First-principles data

When K<sub>2</sub>W<sub>2</sub>O<sub>7</sub> (space group P2<sub>1</sub>/c, #14) is calculated with r2SCAN meta-GGA, the electron mass (at 8° from [10−1]) is 1.2 m_e and the electron mass (at 25° from the normal to the bc plane) is 1.4 m_e.
We ran r2SCAN+rVV10 on PbCdIn<sub>2</sub>Br<sub>6</sub> (space group P4mm, #99) and found that its electron mass (in the ab plane) is 0.29 m_e and its electron mass (along c) is 2.4 m_e.
We ran r2SCAN+rVV10 on Sc(NO<sub>3</sub>)<sub>2</sub>(OH)·3H<sub>2</sub>O (space group P-1, #2) and found that its electron mass (at 13° from [1−11]) is 2.4 m_e, its electron mass (at 13° from [11−1]) is 3.1 m_e and its electron mass (at 12° from [1−1−1]) is 14 m_e.
We ran r2SCAN meta-GGA on Pt(PO<sub>4</sub>)(OH) (space group P-1, #2) and found that its electron mass (at 6° from c) is 1.1 m_e, its electron mass (at 15° from [1−10]) is 3.0 m_e and its electron mass (at 24° from the normal to the ac plane) is 6.4 m_e.
We ran r2SCAN meta-GGA on monoclinic PuCe2Sr3N6 (space group C2/m, no. 12) and found that its electron mass (at 6° from a) is 6.6 m_e, its electron mass (at 6° from the normal to the ab plane) is 9.8 m_e and its electron mass (along b) is 10 m_e.
When Rb<sub>3</sub>PO<sub>3</sub>S (space group R3c, #161) is calculated with r2SCAN meta-GGA, the electron mass (in the ab plane) is 0.47 m_e and the electron mass (along c) is 0.39 m_e.
We ran r2SCAN+U on K2WF6 (space group P42/mnm) and found that its electron mass (in the ab plane) is 42 m_e.
When Sr<sub>7</sub>Mn<sub>4</sub>O<sub>15</sub> (space group P2<sub>1</sub>/c, #14) is calculated with r2SCAN+U, the electron mass (along c) is 2.8 m_e and the electron mass (along b) is 8.2 m_e.
When Cu<sub>6</sub>NbVTe<sub>8</sub> (space group P-42m, #111) is calculated with r2SCAN+rVV10, the electron mass (in the ab plane) is 1.6 m_e and the electron mass (along c) is 4.2 m_e.
We ran r2SCAN+rVV10 on CeBiCl<sub>6</sub> (space group C2/m, #12) and found that its electron mass (along [10−1]) is 1.5 m_e and its electron mass (along [101]) is 16 m_e.
When C6H3O2NCl2 (space group P-1) is calculated with r2SCAN+rVV10, the electron mass (at 13° from [01−1]) is 3.6 m_e, the electron mass (at 14° from the normal to the bc plane) is 5.3 m_e and the electron mass (at 17° from [011]) is 19 m_e.
We ran r2SCAN meta-GGA on Na<sub>2</sub>In<sub>2</sub>B<sub>2</sub>P<sub>4</sub>O<sub>16</sub>(OH)<sub>2</sub> (space group P2<sub>1</sub>/c, #14) and found that its electron mass (at 12° from [10−1]) is 0.56 m_e, its electron mass (along b) is 0.61 m_e and its electron mass (at 22° from [101]) is 0.63 m_e.
We ran r2SCAN+U on Ag<sub>4</sub>NiTeO<sub>6</sub> (space group P-1, #2) and found that its electron mass (at 10° from [011]) is 0.29 m_e, its electron mass (at 12° from [1−11]) is 0.47 m_e and its electron mass (at 18° from the normal to the bc plane) is 0.56 m_e.
We ran r2SCAN meta-GGA on K<sub>2</sub>ZrF<sub>6</sub> (space group Cmcm, #63) and found that its electron mass (along c) is 12 m_e.
When C<sub>24</sub>H<sub>28</sub>B<sub>2</sub>N<sub>4</sub>Ni (space group P-1, #2) is calculated with r2SCAN+rVV10, the electron mass (at 18° from [011]) is 2.5 m_e, the electron mass (at 10° from the normal to the bc plane) is 4.3 m_e and the electron mass (at 15° from b) is 12 m_e.
We ran r2SCAN meta-GGA on AlNbO<sub>4</sub> (space group Pnc2, #30) and found that its electron mass (along c) is 3.1 m_e, its electron mass (along b) is 5.8 m_e and its electron mass (along a) is 14 m_e.
When Ca<sub>4</sub>H<sub>5</sub>Si<sub>3</sub>B<sub>5</sub>O<sub>20</sub> (space group P1, #1) is calculated with r2SCAN meta-GGA, the electron mass (at 6° from [10−1]) is 0.53 m_e, the electron mass (at 27° from a) is 0.56 m_e and the electron mass (at 18° from the normal to the ac plane) is 0.57 m_e.
When AgCu(SO<sub>4</sub>)<sub>2</sub> (space group R-3, #148) is calculated with r2SCAN meta-GGA, the electron mass (in the ab plane) is 4.4 m_e and the electron mass (along c) is 2.3 m_e.
We ran r2SCAN+rVV10 on RbGdTeS (space group R3m, #160) and found that its electron mass (in the ab plane) is 0.67 m_e and its electron mass (along c) is 0.83 m_e.
We ran r2SCAN+rVV10 on C<sub>20</sub>H<sub>28</sub>N<sub>6</sub>O<sub>6</sub>S<sub>2</sub> (space group P-1, #2) and found that its electron mass (at 5° from b) is 11 m_e, its electron mass (at 6° from c) is 12 m_e and its electron mass (at 8° from the normal to the bc plane) is 40 m_e.
We ran r2SCAN+rVV10 on C2H6Zn (space group P21/c) and found that its electron mass (at 4° from [10−1]) is 0.89 m_e, its electron mass (along b) is 0.98 m_e and its electron mass (at 8° from [101]) is 2.2 m_e.
When FeScIn2O6 (space group R3) is calculated with r2SCAN+U, the electron mass (in the ab plane) is 11 m_e and the electron mass (along c) is 13 m_e.
We ran r2SCAN meta-GGA on Mg<sub>2</sub>PSe (space group R3m, #160) and found that its electron mass (in the ab plane) is 0.27 m_e and its electron mass (along c) is 0.15 m_e.
When CdBeS2 (space group Pna21) is calculated with r2SCAN meta-GGA, the electron mass (along b) is 0.28 m_e, the electron mass (along c) is 0.28 m_e and the electron mass (along a) is 0.39 m_e.